Simulation summary

compound & space group & case & method & remark & result \\
\hline
Sr$_2$IrNiGa$_4$ & No. 6 & - & PBEsol & - & density of states within about 0.4 eV of the Fermi energy 0.492 states/eV per atom \\
L12 NbRu$_3$ & - & -2.4% uniaxial strain along [110] & r²SCAN & - & volumetric mass density 11.41 g/cc; nearest-neighbor distance averaged over all atoms 2.674 angstrom; minimum first-shell distance around Nb 2.674 angstrom; distance from Nb to its farthest first-shell neighbor 2.744 angstrom; avg. transverse strain ε$_T$ 0.736 % \\
C$_{20}$H$_{15}$NO$_3$ & No. 2 & - & r2SCAN+rVV10 & - & H–O nearest-neighbor distance 1.01 angstrom; C–H nearest-neighbor distance 1.08 angstrom; C–O nearest-neighbor distance 1.23 angstrom; C–N nearest-neighbor distance 1.34 angstrom; smallest carbon–carbon separation d$_{min}$ 1.37 angstrom \\
In$_3$AlF$_6$ & No. 69 & - & r²SCAN & - & energy above the convex hull 110 meV/atom; E$_{coh}$ 4.17 eV per atom; volumetric mass density 4.72 g/cc \\
AcAgO$_2$ & No. 194 & - & r2SCAN shifted to the HSE06 gap & - & RI (long-wavelength limit) 2.00; high-frequency dielectric constant 3.99; refractive index at a wavelength of 589 nm 2.06; long-wavelength refractive-index anisotropy 0.042; refractive-index anisotropy at 589 nm 0.059; V-number 21 \\
C$_{13}$H$_{13}$ClN$_4$O$_7$ & No. 2 & - & r2SCAN+rVV10 & - & 2p orbital population per N atom (occupied states) 3.1; centre of gravity of the occupied N 2p states with respect to the top of the valence band -6.26 eV; 3p orbital population per Cl atom (occupied states) 1.4; centre of gravity of the occupied Cl 3p states with respect to the top of the valence band -8.07 eV \\
Bi2WO6 & Cmc21 & holes & r2SCAN + spin-orbit coupling & - & thermopower at 600 K for a doping level of 1e+18 cm⁻³ 806 uV/K; thermopower at 600 K for a doping level of 1e+19 cm⁻³ 608 uV/K; thermopower at 600 K for a doping level of 1e+20 cm⁻³ 410 uV/K; thermopower at 600 K for a doping level of 1e+21 cm⁻³ 220 uV/K \\
AlVO4 & F-43m & +2% biaxial strain in the (001) plane & r2SCAN-L & - & atomic volume 21.2 Å³/atom \\
Zr$_6$MnIn$_2$ & No. 189 & point defect $\mathrm{Mn_{In}}$ (q = 0), 27-atom cell & HSE12s & - & density of states within about 0.4 eV of the Fermi energy 0.974 states/eV per atom \\
Fm-3m Ac(100) on R-3 La4Ti3O12(10-14) & - & - & r2SCAN+rVV10 & this method failed a lab check: work of separation & work of separation (WoS) 1.45 J/m2 \\
Ag$_2$GaAlSe$_4$ & No. 82 & point defect $\mathrm{Al_{Ga}}$, in the growth that favours it most & r2SCAN+rVV10 with HSE06 band edges & - & formation energy (charge 0, Fermi level at VBM) -0.02 eV \\
ScNi3Zn9 & C2/m & - & r²SCAN & - & unscreened plasma frequency 4.09 eV; rms Fermi velocity ⟨v_F²⟩^(1/2) 4.84 ×10⁵ m/s; product of resistivity and mean free path 15.1 ×10⁻¹⁶ Ω m²; lowest Drude plasma frequency 3.65 eV; largest principal plasma frequency 4.48 eV; resistivity–mean free path product along the best axis 13.1 ×10⁻¹⁶ Ω m² \\
Pt$_2$CuAu & No. 12 & - & r²SCAN & - & DOS at E$_F$ 0.44 per eV per atom \\
Sc$_2$PtAl$_3$ & No. 194 & - & r²SCAN & - & Pt–Al nearest-neighbor distance 2.62 angstrom; Sc–Al nearest-neighbor distance 3.05 angstrom \\
zinc orthoarsenite & No. 55 & - & r²SCAN & - & 3d orbital population per Zn atom (occupied states) 9.9; centre of gravity of the occupied Zn 3d states with respect to the top of the valence band -4.72 eV; 4s orbital population per As atom (occupied states) 1.3; centre of gravity of the occupied As 4s states with respect to the top of the valence band -6.73 eV; 4p orbital population per As atom (occupied states) 1.7; centre of gravity of the occupied As 4p states with respect to the top of the valence band -3.78 eV \\
V$_3$O$_4$ & No. 3 & - & r2SCAN+U & not an altermagnet & transport spin polarization for the optimal current direction 0.00 %; maximal altermagnetic spin-splitting energy 0.00 eV; average altermagnetic spin splitting 0.000 eV \\